Calculated properties

r²SCAN+rVV10 run on monoclinic Y4InTe2Se (space group P2/m) finished: states at Fermi level with spin-orbit coupling = 0.42 per eV per atom
r²SCAN+rVV10 run on Pb2US4Br (space group C2/m) finished: sizes of spin moments (with spin-orbit coupling, U) = 1.08 μB
PET-OMAD-S (machine-learned potential) run on hexagonal Ta2BP (space group P63/mmc) finished: energy of formation = -0.88 eV/atom
DFT-r2SCAN run on amorphous Si95Zn5 oxide (remark: a learned potential made the glass) finished: static dielectric constant = 4.111
DFT-r2SCAN run on anti-Ruddlesden–Popper Ca4As2O (space group I4/mmm) finished: energy of formation = -1.95 eV/atom
DFT-HSE06 run on tetragonal Be2Cd3SSe4 (space group I-4m2) finished: computed smallest direct gap = 2.044 eV
HISS run on monoclinic benzonitrile (space group Pc) finished: computed band gap = 4.98 eV
DFT-r2SCAN run on Ge(TeO3)2 (space group P21/c) finished: highest polar longitudinal frequency = 798 cm-1
DD-r²SCANH run on cubic Be3HgS4 (space group P-43m) finished: computed band gap = 3.70 eV
DFT-r2SCAN run on rhombohedral MnCo2Zn2 (space group R-3m) finished: field gradient Vzz (Mn) = 3.73 ×10²¹ V/m², field gradient's asymmetry (Mn) = 0.00, quadrupole coupling size (Mn) = 29.8 MHz, highest NQR line (Mn) = 8.94 MHz, field gradient Vzz (Co) = 2.32 ×10²¹ V/m², field gradient's asymmetry (Co) = 0.00
DFT-r2SCAN run on quaternary Heusler VCoRuSi finished: nearest neighbours (Co–Si) = 2.51 Å, nearest neighbours (V–Co) = 2.51 Å, nearest neighbours (V–Ru) = 2.51 Å
DFT-r2SCAN run on orthorhombic Sr2Au3Zn5 (space group Ibam) finished: energy of formation = -0.48 eV/atom
DFT (LDA) run on hexagonal RbCaCO3F (space group P-6m2) finished: bulk modulus = 67 GPa
DFT-r2SCAN run on MgMnCo (space group P4mm) finished: states at the Fermi level = 0.53 per eV per atom
r²SCAN+rVV10 with HSE06 band edges run on cubic FeCo(110) deposited on spinel ZnCr2O4(110) (remark: this method failed a lab check: a barrier's change between two metals on one substrate) finished: electron barrier = 2.31 eV, hole barrier = 1.94 eV
MACE-MPA-0 (machine-learned potential) run on tetragonal HfCrAg (space group P4/nmm) finished: volume = 17.1 Å³/atom
r²SCAN+rVV10 run on RbKNpBr6 (space group P-31c) finished: computed least direct gap = 1.69 eV, computed band gap with spin-orbit coupling = 1.52 eV
DFT-r2SCAN run on orthorhombic CrPuS3 (space group Pnma) finished: states at the Fermi level = 0.077 per eV per atom
r²SCAN+rVV10 run on monoclinic KNaN (space group C2/m) finished: resistivity times mean free path along worst axis = 203 ×10⁻¹⁶ Ω m²
DFT-r2SCAN run on NpPuO5 (space group C2/c) finished: volume = 16.0 Å³/atom
DFT-r2SCAN run on trigonal V4CAs2N (space group P-3m1) finished: interband ε2 (3 eV) = 15, interband ε2 (5 eV) = 12
DFT-r2SCAN run on Sr8Ca2Ag (space group Immm) finished: energy of formation = -0.01 eV/atom
DFT-r2SCAN run on orthorhombic ScHfGa4 (space group Immm) finished: absorption of a small sphere in water (400 to 700 nm) = 11 μm²/μm³, absorption of a small sphere in water (700 to 1350 nm) = 5.0 μm²/μm³
DFT-r2SCAN run on lithium tungstate-I finished: highest polar longitudinal frequency = 957 cm-1